Simulation summary

compound & space group & case & lab value & method & remark & heat of formation [eV/atom] \\
\hline
CaLaZn4 & Imm2 & - & - & r2SCAN meta-GGA & - & -0.4 \\
La4Ni3Zn & Pmm2 & - & - & r2SCAN meta-GGA & - & -0.3 \\
YHfPt2 & P4/mmm & - & - & rev-vdW-DF2 & - & -1.1 \\
beta-LiAl & - & - & formation enthalpy = -13 kcal/mol, or -0.282 eV/atom (298 K) & r2SCAN+rVV10 & - & -0.2 \\
Sr$_6$In$_2$O & Fm$\bar{3}$m & - & - & r2SCAN meta-GGA & - & -0.9 \\
Li$_4$Al$_3$Ge$_3$O$_{12}$Cl sodalite & - & - & - & r2SCAN meta-GGA & - & -2.5 \\
Sc$_4$AuC$_2$ & Cmcm & - & - & r2SCAN meta-GGA & - & -0.6 \\
Ti$_2$ZrPd$_4$Ge$_2$Si$_2$ & Immm & - & - & r2SCAN meta-GGA & - & -0.8 \\
NaCl-type SrS & - & - & formation enthalpy = -452.7 kJ/mol, or -2.346 eV/atom (cubic, 298 K) & BLYP & - & -2.3 \\
Y$_2$CuGe & Amm2 & - & - & r2SCAN meta-GGA & - & -0.7 \\
GaIBr & C2/m & - & - & r2SCAN+D3(BJ) & - & -0.9 \\
Ir$_2$Pt$_2$Ni$_3$Al$_7$ & P4/mmm & - & - & MS-PBEl & - & -0.9 \\
ZrSe$_{0.75}$S$_{2.25}$ & P2$_1$/m & random solid solution & - & r2SCAN+rVV10 & - & -1.4 \\
Ba$_x$Ca$_{1-x}$Al$_4$ (x = 0.25) & I4/mmm & random solid solution & - & r2SCAN meta-GGA & - & -0.2 \\
MgYCu$_4$ & F$\bar{4}$3m & - & - & rVV10 & - & -0.2 \\
CsY$_{36}$N$_{36}$ & P4/mmm & - & - & r2SCAN+rVV10 & - & -1.9 \\
Pr$_3$HfSb$_5$ & P6$_3$/mcm & - & - & r2SCAN meta-GGA & - & -1.1 \\
C4H12N2O9SU & C2/m & - & - & r2SCAN+rVV10 & - & -0.9 \\
Sr$_2$HfSnSe$_6$ & P4mm & - & - & HSE06 hybrid DFT & doubtful: it includes the strain energy of another functional's geometry & -1.2 \\
Ag$_4$Pt$_3$ & Imm2 & - & - & r2SCAN meta-GGA & doubtful: it includes the strain energy of another functional's geometry & 0.0 \\
Sc$_6$AlP$_2$Se$_3$ & C2/m & - & - & r2SCAN meta-GGA & - & -1.5 \\
PbHgSe$_2$ & C2/m & - & - & r2SCAN meta-GGA & - & -0.4 \\
ordered Ga$_{0.4}$Al$_{0.2}$In$_{0.4}$N & R3m & - & - & TM & - & -0.4 \\
Sc$_2$Zr$_2$FeRuCo$_2$ & I4mm & - & - & r2SCAN+rVV10 & - & -0.3 \\
Dy$_5$Ni$_2$In$_4$ & Pbam & - & - & r2SCAN+rVV10 & - & -0.6 \\
CaPd2Al5 & Immm & - & - & r2SCAN meta-GGA & - & -0.6 \\
tetragonal scheelite BiVO4 & I41/a & - & - & DFT (PBEsol) & - & -2.0 \\
Cs$_4$CrS$_4$ & P4$_2$/nmc & - & - & r2SCAN+rVV10 & - & -1.3 \\
BaScO2F & P4/mmm & - & - & r2SCAN meta-GGA & - & -3.7 \\
chalcopyrite MgSiP2 & I-42d & - & - & r2SCANh & - & -0.5 \\
Fe2Ni5Ga & Fmmm & - & - & r2SCAN meta-GGA & - & -0.2 \\
LiBiSeS & R3m & - & - & r2SCAN meta-GGA & - & -0.8 \\